Simulation summary

- Sr2HfZn (space group Pmma): PET-MAD, harmonic, at constant volume, on a structure that the potential relaxed and DFT didn't harmonic phonon heat capacity at 298 K calculated with a machine-learned potential 98.0 J/(mol K)
- Ba3Zn2Ga4 (space group Cmmm): a learned potential, harmonic, at constant volume, without any electrons' part, on a structure that the potential relaxed and DFT didn't harmonic phonon heat capacity at 298 K calculated with a machine-learned potential 219.6 J/(mol K)
- MoSiO5 (space group P4/n): PET-MAD, harmonic, at constant volume, on a structure that the potential relaxed and DFT didn't harmonic phonon heat capacity at 298 K calculated with a machine-learned potential 118.3 J/(mol K)
- Co4Si3 (space group R-3): PET-OMat, harmonic, at constant volume, on a structure that the potential relaxed and DFT didn't harmonic phonon heat capacity at 298 K calculated with a machine-learned potential 151.9 J/(mol K)
- Ni3InGeSi (space group P-6m2), element: In: a learned potential, harmonic, at constant volume, without any electrons' part, on a structure that the potential relaxed and DFT didn't harmonic phonon heat capacity at 298 K calculated with a machine-learned potential 137.4 J/(mol K)
- CuInZrTe4 (space group P3m1): PET-MAD, harmonic, at constant volume, on a structure that the potential relaxed and DFT didn't harmonic phonon heat capacity at 298 K calculated with a machine-learned potential 169.4 J/(mol K)
- SrScO (space group P2/m): PET-OMat, harmonic, at constant volume, on a structure that the potential relaxed and DFT didn't harmonic phonon heat capacity at 298 K calculated with a machine-learned potential 66.3 J/(mol K)
- FeTa4O11 (space group C2221), element: Fe: a learned potential, harmonic, at constant volume, on a structure that the potential relaxed and DFT didn't harmonic phonon heat capacity at 298 K calculated with a machine-learned potential 298 J/(mol K)
- Gd2TiGeO7 (space group Imma): a learned potential, harmonic, at constant volume, without any electrons' part, on a structure that the potential relaxed and DFT didn't harmonic phonon heat capacity at 298 K calculated with a machine-learned potential 209 J/(mol K)
- Sr3Fe2O5 (space group Immm): a learned potential, harmonic, at constant volume, on a structure that the potential relaxed and DFT didn't harmonic phonon heat capacity at 298 K calculated with a machine-learned potential 213 J/(mol K)
- Zn2GaO3(NO3) (space group P21/c): PET-MAD, harmonic, at constant volume, on a structure that the potential relaxed and DFT didn't harmonic phonon heat capacity at 298 K calculated with a machine-learned potential 175 J/(mol K)
- CuPtSe2 (space group P2_1/m): PET-MAD, harmonic, at constant volume, on a structure that the potential relaxed and DFT didn't harmonic phonon heat capacity at 298 K calculated with a machine-learned potential 94.8 J/(mol K)
- HfTaWB4 (space group Imm2): a learned potential, harmonic, at constant volume, without any electrons' part, on a structure that the potential relaxed and DFT didn't harmonic phonon heat capacity at 298 K calculated with a machine-learned potential 122.5 J/(mol K)
- SrIr5Ge3 (space group P63/m): PET-MAD, harmonic, at constant volume, on a structure that the potential relaxed and DFT didn't harmonic phonon heat capacity at 298 K calculated with a machine-learned potential 213.3 J/(mol K)
- PdZr7O16 (space group P1): a learned potential, harmonic, at constant volume, without any electrons' part, on a structure that the potential relaxed and DFT didn't harmonic phonon heat capacity at 298 K calculated with a machine-learned potential 442 J/(mol K)
- Zr3MoN6 (space group Cmc2_1): PET-MAD, harmonic, at constant volume, on a structure that the potential relaxed and DFT didn't harmonic phonon heat capacity at 298 K calculated with a machine-learned potential 180 J/(mol K)